Q: What does r2SCAN+rVV10 give for SrCaCo (C2/m)?
A: The 44 component of the elastic stiffness tensor in Voigt notation is 15.9 GPa, the 55 component of the elastic stiffness tensor in Voigt notation is 15.9 GPa, the 66 component of the elastic stiffness tensor in Voigt notation is 4.3 GPa, the 15 component of the elastic stiffness tensor in Voigt notation is 1.7 GPa, the 25 component of the elastic stiffness tensor in Voigt notation is -1.3 GPa and the 35 component of the elastic stiffness tensor in Voigt notation is -0.7 GPa.

Task: estimate the DFT-r2SCAN result for SmAsS (Pnma).
Answer: 11 component of the elastic stiffness tensor in Voigt notation 161 GPa, 12 component of the elastic stiffness tensor in Voigt notation 39.7 GPa, 13 component of the elastic stiffness tensor in Voigt notation 42.8 GPa, 22 component of the elastic stiffness tensor in Voigt notation 176 GPa, 23 component of the elastic stiffness tensor in Voigt notation 56.5 GPa and 33 component of the elastic stiffness tensor in Voigt notation 161 GPa

Q: What does DFT-r2SCAN give for La2MoTe3O12 (Pnma)?
A: The 44 component of the elastic stiffness tensor in Voigt notation is 19.7 GPa, the 55 component of the elastic stiffness tensor in Voigt notation is 24.5 GPa and the 66 component of the elastic stiffness tensor in Voigt notation is 25.8 GPa.

Task: estimate the DFT-r2SCAN result for YRhTe (F-43m).
Answer: 11 component of the elastic stiffness tensor in Voigt notation 178 GPa, 12 component of the elastic stiffness tensor in Voigt notation 70.0 GPa and 44 component of the elastic stiffness tensor in Voigt notation 45.9 GPa

Q: What does r2SCAN+rVV10 give for HBr phase III (Cmc21)?
A: The 44 component of the elastic stiffness tensor in Voigt notation is 12.5 GPa, the 55 component of the elastic stiffness tensor in Voigt notation is 5.1 GPa and the 66 component of the elastic stiffness tensor in Voigt notation is 6.0 GPa.

Task: estimate the r2SCAN+rVV10 result for PtSe4 (P21/c).
Answer: 11 component of the elastic stiffness tensor in Voigt notation 47.6 GPa, 12 component of the elastic stiffness tensor in Voigt notation 17.1 GPa, 13 component of the elastic stiffness tensor in Voigt notation 9.5 GPa, 22 component of the elastic stiffness tensor in Voigt notation 114 GPa, 23 component of the elastic stiffness tensor in Voigt notation 37.9 GPa and 33 component of the elastic stiffness tensor in Voigt notation 93.1 GPa

Task: estimate the DFT-r2SCAN result for Na2Ge2S5 (Cmcm).
Answer: 44 component of the elastic stiffness tensor in Voigt notation 5.5 GPa, 55 component of the elastic stiffness tensor in Voigt notation 3.3 GPa and 66 component of the elastic stiffness tensor in Voigt notation 10.7 GPa

Task: estimate the DFT-r2SCAN result for Sr2Te3O8 (C2/c).
Answer: 44 component of the elastic stiffness tensor in Voigt notation 4.1 GPa, 55 component of the elastic stiffness tensor in Voigt notation 8.1 GPa, 66 component of the elastic stiffness tensor in Voigt notation 9.9 GPa, 15 component of the elastic stiffness tensor in Voigt notation 6.4 GPa, 25 component of the elastic stiffness tensor in Voigt notation 6.0 GPa and 35 component of the elastic stiffness tensor in Voigt notation -6.3 GPa

Task: estimate the DFT-r2SCAN result for Sc3RhSi3 (C2/m).
Answer: 46 component of the elastic stiffness tensor in Voigt notation -0.7 GPa

Q: What does r2SCAN+U give for MgV4O10 (Amm2)?
A: The 11 component of the elastic stiffness tensor in Voigt notation is 166 GPa, the 12 component of the elastic stiffness tensor in Voigt notation is 104 GPa, the 13 component of the elastic stiffness tensor in Voigt notation is 30.8 GPa, the 22 component of the elastic stiffness tensor in Voigt notation is 194 GPa, the 23 component of the elastic stiffness tensor in Voigt notation is 41.2 GPa and the 33 component of the elastic stiffness tensor in Voigt notation is 89.0 GPa.

Q: What does r2SCAN+rVV10 give for In4Se (I4/m) (remark: elastically unstable)?
A: The 11 component of the elastic stiffness tensor in Voigt notation is 44.9 GPa, the 12 component of the elastic stiffness tensor in Voigt notation is 51.0 GPa, the 13 component of the elastic stiffness tensor in Voigt notation is 28.7 GPa, the 33 component of the elastic stiffness tensor in Voigt notation is 56.4 GPa, the 44 component of the elastic stiffness tensor in Voigt notation is 14.4 GPa and the 66 component of the elastic stiffness tensor in Voigt notation is 18.1 GPa.

Q: What does DFT-r2SCAN give for CoPS (P213)?
A: The 11 component of the elastic stiffness tensor in Voigt notation is 396 GPa, the 12 component of the elastic stiffness tensor in Voigt notation is 40.3 GPa and the 44 component of the elastic stiffness tensor in Voigt notation is 118 GPa.

Task: estimate the DFT-r2SCAN result for ScFe6Sn6 (P6/mmm).
Answer: 11 component of the elastic stiffness tensor in Voigt notation 204 GPa, 12 component of the elastic stiffness tensor in Voigt notation 62.3 GPa, 13 component of the elastic stiffness tensor in Voigt notation 45.5 GPa, 33 component of the elastic stiffness tensor in Voigt notation 249 GPa and 44 component of the elastic stiffness tensor in Voigt notation 49.4 GPa

Task: estimate the DFT-r2SCAN result for Ag2Zn2TeO6 (C2/m).
Answer: 11 component of the elastic stiffness tensor in Voigt notation 164 GPa, 12 component of the elastic stiffness tensor in Voigt notation 74.5 GPa, 13 component of the elastic stiffness tensor in Voigt notation 15.8 GPa, 22 component of the elastic stiffness tensor in Voigt notation 182 GPa, 23 component of the elastic stiffness tensor in Voigt notation 38.6 GPa and 33 component of the elastic stiffness tensor in Voigt notation 206 GPa

Q: What does DFT-r2SCAN give for La3Pt4Sn4 (Immm)?
A: The 11 component of the elastic stiffness tensor in Voigt notation is 170 GPa, the 12 component of the elastic stiffness tensor in Voigt notation is 97.4 GPa, the 13 component of the elastic stiffness tensor in Voigt notation is 75.7 GPa, the 22 component of the elastic stiffness tensor in Voigt notation is 136 GPa, the 23 component of the elastic stiffness tensor in Voigt notation is 70.6 GPa and the 33 component of the elastic stiffness tensor in Voigt notation is 166 GPa.

Task: estimate the r2SCAN+rVV10 result for Sb2F7 (P21/m).
Answer: 11 component of the elastic stiffness tensor in Voigt notation 41.1 GPa, 12 component of the elastic stiffness tensor in Voigt notation 8.9 GPa, 13 component of the elastic stiffness tensor in Voigt notation 13.8 GPa, 22 component of the elastic stiffness tensor in Voigt notation 63.7 GPa, 23 component of the elastic stiffness tensor in Voigt notation 16.6 GPa and 33 component of the elastic stiffness tensor in Voigt notation 60.0 GPa

Q: What does DFT-r2SCAN give for Sc3Mn2PtGe3 (Amm2)?
A: The 44 component of the elastic stiffness tensor in Voigt notation is 71.1 GPa, the 55 component of the elastic stiffness tensor in Voigt notation is 84.5 GPa and the 66 component of the elastic stiffness tensor in Voigt notation is 76.9 GPa.

Q: What does DFT-r2SCAN give for ScHfP2 (I41/amd)?
A: The 11 component of the elastic stiffness tensor in Voigt notation is 305 GPa, the 12 component of the elastic stiffness tensor in Voigt notation is 40.8 GPa, the 13 component of the elastic stiffness tensor in Voigt notation is 40.7 GPa, the 33 component of the elastic stiffness tensor in Voigt notation is 290 GPa, the 44 component of the elastic stiffness tensor in Voigt notation is 61.7 GPa and the 66 component of the elastic stiffness tensor in Voigt notation is 64.3 GPa.

Q: What does DFT-r2SCAN give for Mg2Co2Al (Immm)?
A: The 11 component of the elastic stiffness tensor in Voigt notation is 138 GPa, the 12 component of the elastic stiffness tensor in Voigt notation is 71.5 GPa, the 13 component of the elastic stiffness tensor in Voigt notation is 46.2 GPa, the 22 component of the elastic stiffness tensor in Voigt notation is 183 GPa, the 23 component of the elastic stiffness tensor in Voigt notation is 58.8 GPa and the 33 component of the elastic stiffness tensor in Voigt notation is 110 GPa.

Q: What does DFT-r2SCAN give for SrMg2Cu2Ge2 (R-3m)?
A: The 11 component of the elastic stiffness tensor in Voigt notation is 154 GPa, the 12 component of the elastic stiffness tensor in Voigt notation is 37.2 GPa, the 13 component of the elastic stiffness tensor in Voigt notation is 24.8 GPa, the 33 component of the elastic stiffness tensor in Voigt notation is 99.0 GPa, the 44 component of the elastic stiffness tensor in Voigt notation is 36.7 GPa and the 14 component of the elastic stiffness tensor in Voigt notation is 10.6 GPa.

Task: estimate the DFT-r2SCAN result for Ag2CrO5 (C2/c).
Answer: 44 component of the elastic stiffness tensor in Voigt notation 15.1 GPa, 55 component of the elastic stiffness tensor in Voigt notation 34.2 GPa, 66 component of the elastic stiffness tensor in Voigt notation 14.8 GPa, 15 component of the elastic stiffness tensor in Voigt notation -28.9 GPa, 25 component of the elastic stiffness tensor in Voigt notation -10.3 GPa and 35 component of the elastic stiffness tensor in Voigt notation -7.7 GPa

Task: estimate the r2SCAN+rVV10 result for Nb2PdSe2S4 (C2/m).
Answer: 11 component of the elastic stiffness tensor in Voigt notation 40.5 GPa, 12 component of the elastic stiffness tensor in Voigt notation 13.2 GPa, 13 component of the elastic stiffness tensor in Voigt notation 22.8 GPa, 22 component of the elastic stiffness tensor in Voigt notation 159 GPa, 23 component of the elastic stiffness tensor in Voigt notation 25.7 GPa and 33 component of the elastic stiffness tensor in Voigt notation 155 GPa

Task: estimate the r2SCAN+U result for Zn2FeWO6 (P1).
Answer: 24 component of the elastic stiffness tensor in Voigt notation 2.3 GPa, 25 component of the elastic stiffness tensor in Voigt notation -5.3 GPa, 26 component of the elastic stiffness tensor in Voigt notation 2.3 GPa, 34 component of the elastic stiffness tensor in Voigt notation -0.2 GPa, 35 component of the elastic stiffness tensor in Voigt notation -8.7 GPa and 36 component of the elastic stiffness tensor in Voigt notation -3.3 GPa

Task: estimate the r2SCAN+rVV10 result for KLaSiS4 (P21/m).
Answer: 11 component of the elastic stiffness tensor in Voigt notation 61.0 GPa, 12 component of the elastic stiffness tensor in Voigt notation 17.9 GPa, 13 component of the elastic stiffness tensor in Voigt notation 16.8 GPa, 22 component of the elastic stiffness tensor in Voigt notation 69.3 GPa, 23 component of the elastic stiffness tensor in Voigt notation 10.6 GPa and 33 component of the elastic stiffness tensor in Voigt notation 41.7 GPa